Calculated properties

With PBEsol, we obtain for the LaFeGe₃(100) surface (I4mm) (4.3-Å-thick slab) an average nearest-neighbour interatomic distance of 2.554 Å, a slab thickness between the outermost nuclei of 2.415 Å and a smallest interatomic separation of 2.382 Å. Calculations on GeO₂ (I4̄m2) ((100)-plane biaxial strain: +2%, cell clamped out of plane) with PBE yield an average nearest-neighbour interatomic distance of 1.782 Å, a shortest center-to-vertex distance in the O coordination polyhedron of 1.779 Å and a longest O–X distance (X = first-shell neighbor) of 1.788 Å. With PBEsol, we obtain for NbTa₂C₃ (I4/mmm) (in the ZrTa₂C₃ lattice) an average nearest-neighbour interatomic distance of 2.234 Å and an avg. NN distance at the Nb site (6 neighbors) of 2.262 Å. Calculations on NiAl (P4/mmm) (in the NiZn lattice) with PBEsol yield an average nearest-neighbour interatomic distance of 2.483 Å and an avg. NN distance at the Al site (12 neighbors) of 2.545 Å. Calculations on the BiNbO₄(010) surface (P2/c) (11.5-Å-thick slab) with PBE yield an average nearest-neighbour interatomic distance of 1.978 Å, a slab thickness between the outermost nuclei of 10.37 Å and a smallest interatomic separation of 1.817 Å. With r2SCAN, we obtain for Nb2ZrTiN4 (P4mm) (on the lattice of Hf2ZrTiN4) an average nearest-neighbour interatomic distance of 2.190 Å and an avg. NN distance at the Nb site (6 neighbors) of 2.253 Å. Calculations on HfTa₂CN₂ (P3m1) (in the HfZr₂CN₂ lattice) with PBEsol yield an average nearest-neighbour interatomic distance of 2.259 Å and an avg. NN distance at the Ta site (6 neighbors) of 2.266 Å. With PBEsol, we obtain for Ga₂PSb (I4̄2d) (in the Ga₂PAs lattice) an average nearest-neighbour interatomic distance of 2.344 Å and an avg. NN distance at the Sb site (4 neighbors) of 2.535 Å. With PBEsol, we obtain for β-LiAl (Fd-3m) (+2% uniaxial strain along [110], other dimensions held) an average nearest-neighbour interatomic distance of 2.735 Å, a shortest center-to-vertex distance in the Al coordination polyhedron of 2.738 Å and a longest Al–X distance (X = first-shell neighbor) of 2.772 Å. With PBEsol, we obtain for AlBP₂ (P3m1) ((112̄0)-plane biaxial strain: +1%, cell clamped out of plane) an average nearest-neighbour interatomic distance of 2.091 Å, a shortest center-to-vertex distance in the P coordination polyhedron of 1.991 Å and a longest P–X distance (X = first-shell neighbor) of 2.400 Å. Calculations on TaNbMoC2 (R3m) (on the lattice of TaVMoC2) with PBEsol yield an average nearest-neighbour interatomic distance of 2.100 Å and an avg. NN distance at the Nb site (6 neighbors) of 2.176 Å. Calculations on the (110) surface of CoPd2Ni (Pmm2) (4.3 Å film) with PBEsol yield an average nearest-neighbour interatomic distance of 2.439 Å, a slab thickness between the outermost nuclei of 2.230 Å and a smallest interatomic separation of 2.349 Å. With PBEsol, we obtain for CaCu₅ (P6/mmm) (in the YCu₅ lattice) an average nearest-neighbour interatomic distance of 2.537 Å and an avg. NN distance at the Ca site (18 neighbors) of 3.085 Å. With LDA, we obtain for the (11-20) surface of TaNbC2 (P-6m2) (6.0 Å film) an average nearest-neighbour interatomic distance of 2.088 Å, a slab thickness between the outermost nuclei of 4.387 Å and a smallest interatomic separation of 2.020 Å. With PBEsol, we obtain for B2 AuZn (Pm3̄m) (uniaxial strain ∥ [111]: +1%, transverse dimensions constant) an average nearest-neighbour interatomic distance of 2.712 Å, a shortest center-to-vertex distance in the Au coordination polyhedron of 2.712 Å and a longest Au–X distance (X = first-shell neighbor) of 2.736 Å. Calculations on the VMoPt₄(100) surface (C2/m) (16.8-Å-thick slab) with PBE yield an average nearest-neighbour interatomic distance of 2.707 Å, a slab thickness between the outermost nuclei of 15.18 Å and a smallest interatomic separation of 2.675 Å. Calculations on the Co₃Al₈(100) surface (C2/m) (4.0-Å-thick slab) with LDA yield an average nearest-neighbour interatomic distance of 2.353 Å, a slab thickness between the outermost nuclei of 2.905 Å and a smallest interatomic separation of 2.267 Å. Calculations on CsInSe2 (I4/mcm) (on the lattice of TlInSe2) with PBEsol yield an average nearest-neighbour interatomic distance of 2.793 Å and an avg. NN distance at the Cs site (10 neighbors) of 3.411 Å. Calculations on fluorite CeO₂ ((001)-plane biaxial strain: +2.25%, cell clamped out of plane) with r2SCAN yield an average nearest-neighbour interatomic distance of 2.389 Å, a shortest center-to-vertex distance in the Ce coordination polyhedron of 2.389 Å and a longest Ce–X distance (X = first-shell neighbor) of 2.389 Å. With PBE, we obtain for a (010) film of Ga3Sn (about 8 Å thick (on the ordered crystal's own axes), with Zn for the outermost Sn) an average nearest-neighbour interatomic distance of 2.615 Å, a thickness t measured between outermost atomic centres of 5.366 Å and a nearest-neighbor distance between a substituted site and the rest of the film of 2.603 Å. With PBEsol, we obtain for SnGe2N4 (Imma) (+2% biaxial strain in the (001) plane, other dimensions held) an average nearest-neighbour interatomic distance of 1.987 Å, a shortest center-to-vertex distance in the N coordination polyhedron of 1.916 Å and a longest N–X distance (X = first-shell neighbor) of 2.157 Å. With PBEsol, we obtain for AgSn (P-3m1) (on the lattice of AgAl) an average nearest-neighbour interatomic distance of 2.690 Å and an avg. NN distance at the Sn site (12 neighbors) of 2.897 Å. Calculations on LiAg₇ (Fm3̄m) (in the LiPt₇ lattice) with PBEsol yield an average nearest-neighbour interatomic distance of 2.741 Å and an avg. NN distance at the Ag site (12 neighbors) of 2.741 Å. With r2SCAN, we obtain for HgF₂ (Fm3̄m) (uniaxial strain ∥ [111]: -2.4%, transverse dimensions constant) an average nearest-neighbour interatomic distance of 2.359 Å, a shortest center-to-vertex distance in the F coordination polyhedron of 2.359 Å and a longest F–X distance (X = first-shell neighbor) of 2.399 Å.